| Formula | Symmetry | Method | Result |
|---|---|---|---|
| Co₃PdTe₈ | C2/m, no. 12 | MACE-MPA-0 (machine-learned potential) | cell volume V (Z = 2) 577.9 Å³; volume per atom 24.08 Å³ |
| Ta4WMoC6 | P3m1 | DFT (PBE) | cell volume V (12 atoms) 131.3 Å³; volume per atom 10.94 Å³ |
| ScGe | Cmcm, no. 63 | DFT (PBEsol) | cell volume V (Z = 4) 148.6 Å³ |
| GaAl₄As₂Bi₃ | I4̄m2, no. 119 | TPSS | cell volume V 577.2 Å³; number of formula units Z 2 |
| ScGa₃O₆ | Pna2₁, no. 33 | r2SCAN meta-GGA | cell volume V (Z = 4) 430.0 Å³; volume per atom 10.75 Å³ |
| ZrSnTe4 | Cmc21 | HSE06+D3 | cell volume V 697.9 Å³; number of atoms in the cell 24 |
| ZnPdF₆ | R3̄, no. 148 | r2SCAN+rVV10 | cell volume V (hexagonal axes) 280.3 Å³; number of atoms in the cell 24; volume per atom 11.68 Å³ |
| MgGa₂GeO₆ | R3̄, no. 148 | HSE06 hybrid DFT | cell volume V (hexagonal axes, Z = 3) 311.2 Å³ |
| Ga₂Al₂N₃Sb | P3m1, no. 156 | DFT (PBE) | cell volume V 123.5 Å³; number of formula units Z 1; volume per atom 15.44 Å³ |
| Cs2AuBr7 | I4/mmm | r2SCAN+rVV10 | cell volume V 716.2 Å³; number of formula units Z 2; volume per atom 35.81 Å³ |
| Cr₃Te₂S₂ | C2/m, no. 12 | r2SCAN meta-GGA | cell volume V (14 atoms) 301.7 Å³ |
| Ta6Fe7 | R-3m | EAM (force field) | cell volume V (hexagonal axes) 543.6 Å³; number of formula units Z 3; volume per atom 13.94 Å³ |
| Ta₂MoIr | Fm3̄m, no. 225 | PET-MAD-S 1.6 (machine-learned potential) | cell volume V (Z = 4) 261.9 Å³ |
| inverse perovskite Ba₃PbO | - | r2SCAN meta-GGA | cell volume V (Z = 1) 165.1 Å³ |
| TiTaRuCu | F4̄3m, no. 216 | r2SCAN meta-GGA | cell volume V (Z = 4) 239.6 Å³ |
| Gd₃Lu₄ScH₈O₈ | P4̄m2, no. 115 | r2SCAN meta-GGA | cell volume V (Z = 1) 280.8 Å³ |
| ordered ZrSnS₃.₅Se₀.₅ | P3m1, no. 156 | PET-OMat-S+D3(BJ) (machine-learned potential) | cell volume V (12 atoms) 272.4 Å³ |
| wurtzite-stannite Cu2ZnGeS4 | Pmn21 | r2SCAN+rVV10 | cell volume V 293.1 Å³; number of atoms in the cell 16; volume per atom 18.32 Å³ |
| AlCrGeSe5 | Pnma | r2SCAN+rVV10 | cell volume V 812.8 Å³; number of formula units Z 4 |
| AgTa2O6 | Pbcn | r2SCAN meta-GGA | cell volume V 445.0 Å³; number of formula units Z 4 |
| Cs2HfBrCl4I | I4mm | HSE06 hybrid DFT | cell volume V 667.1 Å³; number of atoms in the cell 18 |
| CuNi₃ | Fmmm, no. 69 | SevenNet-l3i5 (machine-learned potential) | cell volume V 176.0 Å³; number of atoms in the cell 16; volume per atom 11.00 Å³ |
| ZnSc₃Ru₂ | P4/mmm, no. 123 | vdW-DF2 | cell volume V 110.3 Å³; number of atoms in the cell 6 |
| Zr₂Ti₂C₃ | R3̄m, no. 166 | DFT (PBEsol) | cell volume V (hexagonal axes, Z = 3) 272.4 Å³ |